Calculated properties

- ilmenite-type NiO3Ti: r²SCAN+U electron effective mass 5.80 m₀
- NpO5Pu (C2/c): r2SCAN electron effective mass 6.70 m₀
- GaAsSSe3 (P1): r2SCAN electron effective mass 0.68 m₀
- MgSeTe2Zn2 (P3m1): PBEsol electron effective mass 0.10 m₀
- SnGe4SiN8 (I-4): SCAN+rVV10 electron effective mass 0.23 m₀
- AgAl2CuS3Te (Cm): PBEsol electron effective mass 0.20 m₀
- cubic perovskite GaLaO3: TASK electron effective mass 0.68 m₀
- Au2F12Mg (C2/c): r2SCAN electron effective mass 4.60 m₀